Calculated properties

Formula  Symmetry  System  Functional  Remark  Result
amorphous lanthanum zirconium oxide (Zr/(La+Zr) = 0.05)  -  -  r2SCAN+rVV10  a learned potential made the glass  ⟨Z*⟩ of La 4.04 e; ⟨Z*⟩ of O -2.67 e; ⟨Z*⟩ of Zr 4.62 e
Y4O4S3  Amm2  electrons  HSE06 + spin-orbit coupling  -  Seebeck coefficient S at T = 900 K and doping concentration 1e+18 cm⁻³ -654 μV/K; Seebeck coefficient S at T = 900 K and doping concentration 1e+19 cm⁻³ -456 μV/K; Seebeck coefficient S at T = 900 K and doping concentration 1e+20 cm⁻³ -263 μV/K; Seebeck coefficient S at T = 900 K and doping concentration 1e+21 cm⁻³ -96 μV/K
FePd2SeS  Ima2  -  PBEsol  -  DOS within ~0.4 eV of E_F 0.543 states/eV per atom; alloy formation enthalpy from the Ibam parent compounds FePd2Se2 and FePd2S2 5.562 meV per atom
(NH4)2Mn(H2P2O7)2·2H2O  P-1  -  r2SCAN+U+rVV10  -  energy separation between the spin-up and spin-down valence band maxima 1.91 eV; opposite-spin conduction band edge above the CBM 0.11 eV
CsCl-type LuPd  Pm-3m  -  r2SCAN  -  reflectance (λ = 450 nm) 32 %; reflectance (λ = 550 nm) 55 %; reflectance (λ = 633 nm) 75 %; reflectance (λ = 650 nm) 76 %
BaAgP  P63/mmc  at 600 K  r2SCAN+rVV10  -  κ_L along a 2.0 W/m-K; lattice thermal conductivity along [010] 2.0 W/m-K; c-axis phonon thermal conductivity k_ph 2.0 W/m-K
NaPO3NH3  P63  -  r2SCAN  signs depend on the cell's orientation  r51 (electronic contribution) 0.29 pm/V; r13 (electronic contribution) 0.27 pm/V; r33 (electronic contribution) 0.49 pm/V; r41 (electronic contribution) 0.00 pm/V
VAu2  P6/mmm  -  r2SCAN  not the ground state; doubtful  calculated bandgap energy 0.00 eV
AgCuCdSnSe2S2  C2  1 + 1 superlattice  SG4  -  optical reflectivity at a wavelength of 589 nm 21.95 %; n(589 nm) 2.529; imaginary refractive index (589 nm) 0.712; n(193 nm) 1.921; imaginary refractive index (193 nm) 1.897
ZnGa4N5  I-4  -  r2SCAN  -  heat of formation -0.40 eV atom⁻¹
(COS)(CO2)5  Pc  N on O's site  the study of a defect (r2SCAN+rVV10, against HSE06's band edges, with one trapped carrier's self-interaction removed)  -  defect formation enthalpy at mid-gap E_F under the growth conditions most favourable to the defect 2.16 eV
MgSnSe2  R-3m  -  r2SCAN  -  tin 5s occupation number per atom 1.9; DOS-weighted average of E − E_VBM over occupied Sn 5s states -6.44 eV; tin 5p occupation number per atom 1.6; selenium 4p occupation number per atom 5.0; DOS-weighted average of E − E_VBM over occupied Se 4p states -3.65 eV
GeSi3  P-4m2  -  r2SCAN  -  calculated bandgap energy 0.55 eV
HfSe2/MoSeS bilayer  -  -  r2SCAN+rVV10  -  adhesion energy 15.6 meV Å⁻²; interface spacing 3.41 Å; interface dipole energy -0.0132 eV
amorphous W40Ni25P25B10  -  -  r2SCAN  a learned potential made the glass  harmonic vibrational heat capacity per unit mass at 500 K 0.244 kJ/(kg K); harmonic vibrational heat capacity per unit mass at 600 K 0.248 kJ/(kg K)
Mg14NbBi  P-6m2  -  r2SCAN  -  Nb 4d partial density of states at the Fermi level per eV per Nb atom 1.49; Bi 6s partial density of states at the Fermi level per eV per Bi atom 0.016; Bi 6p partial density of states at the Fermi level per eV per Bi atom 0.40